BeCdGe<sub>2</sub>As<sub>4</sub> (I-4) | r²SCAN | isochoric heat capacity (50 K): 53.6 J/(mol K) | isochoric heat capacity (100 K): 111.2 J/(mol K) | isochoric heat capacity (200 K): 163.2 J/(mol K) | isochoric heat capacity (298 K): 180.8 J/(mol K) | isochoric heat capacity (600 K): 194.4 J/(mol K) | isochoric heat capacity (1000 K): 197.6 J/(mol K)
ZrS3 (P21/m) | r2SCAN+rVV10 | isochoric heat capacity (50 K): 16.8 J/(mol K) | isochoric heat capacity (100 K): 46.0 J/(mol K) | isochoric heat capacity (200 K): 76.8 J/(mol K) | isochoric heat capacity (298 K): 88.0 J/(mol K) | isochoric heat capacity (600 K): 96.4 J/(mol K) | isochoric heat capacity (1000 K): 98.4 J/(mol K)
Ag<sub>2</sub>FeGaO<sub>4</sub> (P-3m1) | r2SCAN+U | isochoric heat capacity (50 K): 33.6 J/(mol K) | isochoric heat capacity (100 K): 73.6 J/(mol K) | isochoric heat capacity (200 K): 130.4 J/(mol K) | isochoric heat capacity (298 K): 160.0 J/(mol K) | isochoric heat capacity (600 K): 188.0 J/(mol K) | isochoric heat capacity (1000 K): 195.2 J/(mol K)
MnPS<sub>4</sub> (C2/m) | r2SCAN+rVV10 | isochoric heat capacity (50 K): 13.8 J/(mol K) | isochoric heat capacity (100 K): 54.0 J/(mol K) | isochoric heat capacity (200 K): 109.2 J/(mol K) | isochoric heat capacity (298 K): 129.0 J/(mol K) | isochoric heat capacity (600 K): 144.0 J/(mol K) | isochoric heat capacity (1000 K): 147.6 J/(mol K)
CaLa2RhO6 (P21/c) | r²SCAN | isochoric heat capacity (50 K): 37 J/(mol K) | isochoric heat capacity (100 K): 92 J/(mol K) | isochoric heat capacity (200 K): 168 J/(mol K) | isochoric heat capacity (298 K): 204 J/(mol K) | isochoric heat capacity (600 K): 236 J/(mol K) | isochoric heat capacity (1000 K): 244 J/(mol K)
FrZnI3 (Cmc21) | r2SCAN+rVV10 | isochoric heat capacity (50 K): 85.5 J/(mol K) | isochoric heat capacity (100 K): 109.0 J/(mol K) | isochoric heat capacity (200 K): 120.0 J/(mol K) | isochoric heat capacity (298 K): 122.5 J/(mol K) | isochoric heat capacity (600 K): 124.0 J/(mol K) | isochoric heat capacity (1000 K): 124.5 J/(mol K)
W<sub>3</sub>MoSe<sub>2</sub>S<sub>6</sub> (P3m1) | r2SCAN+rVV10 | isochoric heat capacity (50 K): 42 J/(mol K) | isochoric heat capacity (100 K): 119 J/(mol K) | isochoric heat capacity (200 K): 220 J/(mol K) | isochoric heat capacity (298 K): 258 J/(mol K) | isochoric heat capacity (600 K): 288 J/(mol K) | isochoric heat capacity (1000 K): 295 J/(mol K)
LaAl<sub>4</sub> (I4/mmm) | r²SCAN | isochoric heat capacity (50 K): 30.0 J/(mol K) | isochoric heat capacity (100 K): 66.0 J/(mol K) | isochoric heat capacity (200 K): 101.5 J/(mol K) | isochoric heat capacity (298 K): 113.0 J/(mol K) | isochoric heat capacity (600 K): 121.5 J/(mol K) | isochoric heat capacity (1000 K): 123.5 J/(mol K)